Calculated properties

CsNi(SCN)3 (space group No. 14) by DFT (r2SCAN) => net moment 0.00 μB per atom
olivine-type LiScSiO4 by DFT (r2SCAN) => hole mass (along b) 1.3 m_e, hole mass (along c) 17 m_e, hole mass (along a) 37 m_e
LiBaAs (space group No. 194) by DFT (r2SCAN) => bulk modulus 38 GPa
SnSbS2Br (space group No. 11) by r2SCAN+rVV10 => field gradient Vzz (Br) -18.7 ×10²¹ V/m², field gradient's asymmetry (Br) 0.61, quadrupole coupling size (Br) 139 MHz, highest NQR line (Br) 73.9 MHz